{"compound": "Rh17S15", "space_group": "Pm-3m", "measured": "Sommerfeld coefficient = 110.02 mJ/(mol K²)", "method": "r2SCAN", "ΔE_hull [meV/atom]": 0.0, "cohesion energy [eV/atom]": 4.83, "D(EF) [per eV per atom]": 0.44, "bare linear specific-heat coefficient γb [mJ/(mol K²)]": 33.6, "mass per unit volume [g cm⁻³]": 7.53}
{"compound": "LaRu2Si2", "space_group": "I4/mmm", "measured": "Sommerfeld coefficient = 6.5 mJ/(mol K²) (ThCr2Si2 type)", "method": "r2SCAN", "ΔE_hull [meV/atom]": 0.0, "cohesion energy [eV/atom]": 6.12, "D(EF) [per eV per atom]": 0.37, "bare linear specific-heat coefficient γb [mJ/(mol K²)]": 4.40, "mass per unit volume [g cm⁻³]": 7.38}
{"compound": "Co₂Ir₂Ru", "space_group": "P-3m1, #164", "method": "PBEsol+DMFT", "γel [mJ/(mol K²)]": 44.350}
{"compound": "Mg2TiSnO6", "space_group": "R3", "method": "r2SCAN", "constant-volume heat capacity (Cv, 50 K) [J/(mol K)]": 12, "constant-volume heat capacity (Cv, 100 K) [J/(mol K)]": 55, "constant-volume heat capacity (Cv, 200 K) [J/(mol K)]": 139, "constant-volume heat capacity (Cv, 298 K) [J/(mol K)]": 184, "constant-volume heat capacity (Cv, 600 K) [J/(mol K)]": 230, "constant-volume heat capacity (Cv, 1000 K) [J/(mol K)]": 242}
{"compound": "Au₂In₃La₃", "space_group": "P-62m, #189", "method": "r2SCAN", "ΔE_hull [meV/atom]": 45, "cohesion energy [eV/atom]": 4.00, "D(EF) [per eV per atom]": 0.62, "bare linear specific-heat coefficient γb [mJ/(mol K²)]": 11.76, "mass per unit volume [g cm⁻³]": 8.64, "formation energy E_f calculated with spin–orbit coupling (SOC) [eV/atom]": -0.789}
{"compound": "Al₆ScY₂", "space_group": "P6/mmm, #191", "method": "r2SCAN", "ΔE_hull [meV/atom]": 58, "cohesion energy [eV/atom]": 4.26, "D(EF) [per eV per atom]": 0.38, "bare linear specific-heat coefficient γb [mJ/(mol K²)]": 8.01, "mass per unit volume [g cm⁻³]": 3.53}
{"compound": "Ir₆PSc₂", "space_group": "Fm-3m, #225", "method": "r2SCAN", "ΔE_hull [meV/atom]": 40, "cohesion energy [eV/atom]": 6.77, "D(EF) [per eV per atom]": 0.42, "bare linear specific-heat coefficient γb [mJ/(mol K²)]": 8.82, "mass per unit volume [g cm⁻³]": 15.19, "formation energy E_f calculated with spin–orbit coupling (SOC) [eV/atom]": -0.713}
{"compound": "CaPd7Au4", "space_group": "P-1", "method": "r2SCAN", "ΔE_hull [meV/atom]": 21, "cohesion energy [eV/atom]": 3.96, "D(EF) [per eV per atom]": 0.37, "bare linear specific-heat coefficient γb [mJ/(mol K²)]": 10.4, "mass per unit volume [g cm⁻³]": 13.26, "formation energy E_f calculated with spin–orbit coupling (SOC) [eV/atom]": -0.261}
{"compound": "IrPtSi₂Zr₂", "space_group": "Pmn2₁, #31", "method": "r2SCAN", "lowest zone-center optical phonon frequency (negative if imaginary) [cm⁻¹]": 86.91, "average linear thermal expansion coefficient at room temperature [ppm/K]": 7.641, "average Grüneisen parameter at room temperature": 2.022, "heat capacity Cp at room temperature [J/(mol K)]": 139.08, "absolute entropy at 298.15 K [J/(mol K)]": 176.82}
{"compound": "Sr3PbSe4", "space_group": "Pm-3m", "method": "r2SCAN+rVV10, harmonic", "first phonon band gap edge ratio from r2SCAN (upper/lower, 1 when there is no gap)": 1, "r2SCAN-calculated energy of zero-point motion [meV/atom]": 20.5, "phonon entropy at 298 K calculated with r2SCAN [J/(mol K)]": 345.6}
{"compound": "C₂Fe₃Ni₃", "space_group": "P312, #149", "system": "2 + 2 superlattice", "method": "PBEsol+DMFT", "γel [mJ/(mol K²)]": 67.248}
{"compound": "Co3Ni3Pt2", "space_group": "Pmmn", "system": "2 + 2 superlattice", "method": "PBEsol+DMFT", "γel [mJ/(mol K²)]": 140.40}